{"compound": "BaPt2P3", "space_group": "P21/c", "method": "HSE06+SOC", "largest principal value of the undoped σ/τ tensor at 300 K [×10¹⁸ per Ω m s]": 0.00035, "largest principal value of the undoped σ/τ tensor at 600 K [×10¹⁸ per Ω m s]": 0.094, "largest principal value of the undoped σ/τ tensor at 900 K [×10¹⁸ per Ω m s]": 0.84, "undoped electrical conductivity normalised by relaxation time τ (second principal axis, 300 K) [×10¹⁸ per Ω m s]": 0.00026, "undoped electrical conductivity normalised by relaxation time τ (second principal axis, 600 K) [×10¹⁸ per Ω m s]": 0.062, "undoped electrical conductivity normalised by relaxation time τ (second principal axis, 900 K) [×10¹⁸ per Ω m s]": 0.49}
{"compound": "Ca₂W₃O₈", "space_group": "Cm", "method": "HSE06+SOC", "largest principal value of the undoped σ/τ tensor at 900 K [×10¹⁸ per Ω m s]": 0.00018, "undoped electrical conductivity normalised by relaxation time τ (second principal axis, 900 K) [×10¹⁸ per Ω m s]": 3e-05, "smallest eigenvalue of the σ/τ tensor at zero doping and 900 K [×10¹⁸ per Ω m s]": 6.1e-06}
{"compound": "HfCuGe", "space_group": "I4/mmm", "method": "HSE06+SOC", "σ/τ (undoped, 300 K) [×10¹⁸ per Ω m s]": 420, "σ/τ (undoped, 600 K) [×10¹⁸ per Ω m s]": 420, "σ/τ (undoped, 900 K) [×10¹⁸ per Ω m s]": 420}
{"compound": "Ag₂HgSnS₄", "space_group": "I-42m", "method": "HSE06+SOC", "a-axis electrical conductivity per relaxation time σ/τ of the undoped material at 600 K [×10¹⁸ per Ω m s]": 0.00041, "a-axis electrical conductivity per relaxation time σ/τ of the undoped material at 900 K [×10¹⁸ per Ω m s]": 0.018, "σ_c/τ (undoped, 600 K) [×10¹⁸ per Ω m s]": 0.00039, "σ_c/τ (undoped, 900 K) [×10¹⁸ per Ω m s]": 0.017}
{"compound": "Ba₄Zr₃S₁₀", "space_group": "I4/mmm", "method": "r2SCAN+SOC", "remark": "The undoped crystal's own electrons and holes change the coefficient by 10 μV/K or more up to 10¹⁸ per cm³ at 600 K and up to 10¹⁹ at 900 K, and the second set's often at heavier doping and lower temperature too. Those values, of which some even have their sign reversed, hang on the gap, and on giving electrons and holes the same relaxation time. r2SCAN usually makes a gap too narrow. HSE06 gives these bands a gap of 1.18 eV", "a-axis electrical conductivity per relaxation time σ/τ of the undoped material at 600 K [×10¹⁸ per Ω m s]": 0.016, "a-axis electrical conductivity per relaxation time σ/τ of the undoped material at 900 K [×10¹⁸ per Ω m s]": 0.28}
{"compound": "Ca₂MgSbN", "space_group": "P4/mmm", "method": "HSE06+SOC", "a-axis electrical conductivity per relaxation time σ/τ of the undoped material at 300 K [×10¹⁸ per Ω m s]": 0.45, "a-axis electrical conductivity per relaxation time σ/τ of the undoped material at 600 K [×10¹⁸ per Ω m s]": 1.6, "a-axis electrical conductivity per relaxation time σ/τ of the undoped material at 900 K [×10¹⁸ per Ω m s]": 2.9, "σ_c/τ (undoped, 300 K) [×10¹⁸ per Ω m s]": 0.72, "σ_c/τ (undoped, 600 K) [×10¹⁸ per Ω m s]": 2.7, "σ_c/τ (undoped, 900 K) [×10¹⁸ per Ω m s]": 5.3}
{"compound": "L12 LuAl₃", "method": "HSE06+SOC", "σ/τ (undoped, 300 K) [×10¹⁸ per Ω m s]": 840, "σ/τ (undoped, 600 K) [×10¹⁸ per Ω m s]": 840, "σ/τ (undoped, 900 K) [×10¹⁸ per Ω m s]": 840}
{"compound": "Ca3P4", "space_group": "Fdd2", "method": "r2SCAN+SOC", "remark": "The undoped crystal's own electrons and holes change the coefficient by 10 μV/K or more up to 10¹⁹ per cm³ at 900 K, and the second set's often at heavier doping and lower temperature too. Those values hang on the gap, and on giving electrons and holes the same relaxation time. r2SCAN usually makes a gap too narrow. HSE06 gives these bands a gap of 1.47 eV", "a-axis electrical conductivity per relaxation time σ/τ of the undoped material at 600 K [×10¹⁸ per Ω m s]": 0.00024, "a-axis electrical conductivity per relaxation time σ/τ of the undoped material at 900 K [×10¹⁸ per Ω m s]": 0.013, "undoped electrical conductivity over relaxation time along the b axis at 600 K [×10¹⁸ per Ω m s]": 0.00051, "undoped electrical conductivity over relaxation time along the b axis at 900 K [×10¹⁸ per Ω m s]": 0.028, "σ_c/τ (undoped, 600 K) [×10¹⁸ per Ω m s]": 0.00059, "σ_c/τ (undoped, 900 K) [×10¹⁸ per Ω m s]": 0.032}
{"compound": "MgGaAlTe₄", "space_group": "I-4", "method": "r2SCAN+SOC", "σ/τ (undoped, 900 K) [×10¹⁸ per Ω m s]": 0.00048}
{"compound": "BiCuP₂Se₆", "space_group": "R-3", "method": "r2SCAN+SOC", "remark": "The undoped crystal's own electrons and holes change the coefficient by 10 μV/K or more up to 10¹⁸ per cm³ at 900 K, and the second set's often at heavier doping and lower temperature too. Those values hang on the gap, and on giving electrons and holes the same relaxation time. r2SCAN usually makes a gap too narrow", "σ/τ (undoped, 900 K) [×10¹⁸ per Ω m s]": 0.0052}
{"compound": "TmP₅ (thulium pentaphosphide)", "space_group": "P2₁/m", "method": "HSE06", "largest principal value of the undoped σ/τ tensor at 600 K [×10¹⁸ per Ω m s]": 0.0070, "largest principal value of the undoped σ/τ tensor at 900 K [×10¹⁸ per Ω m s]": 0.12, "undoped electrical conductivity normalised by relaxation time τ (second principal axis, 600 K) [×10¹⁸ per Ω m s]": 0.0046, "undoped electrical conductivity normalised by relaxation time τ (second principal axis, 900 K) [×10¹⁸ per Ω m s]": 0.074, "smallest eigenvalue of the σ/τ tensor at zero doping and 600 K [×10¹⁸ per Ω m s]": 0.0040, "smallest eigenvalue of the σ/τ tensor at zero doping and 900 K [×10¹⁸ per Ω m s]": 0.069}
{"compound": "Ba₂YGaTe₅", "space_group": "Cmc2₁", "method": "r2SCAN+SOC", "remark": "The undoped crystal's own electrons and holes change the coefficient by 10 μV/K or more up to 10¹⁸ per cm³ at 600 K and up to 10¹⁹ at 900 K, and the second set's often at heavier doping and lower temperature too. Those values, of which some even have their sign reversed, hang on the gap, and on giving electrons and holes the same relaxation time. r2SCAN usually makes a gap too narrow. HSE06 gives these bands a gap of 0.82 eV", "σ_c/τ (undoped, 300 K) [×10¹⁸ per Ω m s]": 6.7e-05, "σ_c/τ (undoped, 600 K) [×10¹⁸ per Ω m s]": 0.023, "σ_c/τ (undoped, 900 K) [×10¹⁸ per Ω m s]": 0.20}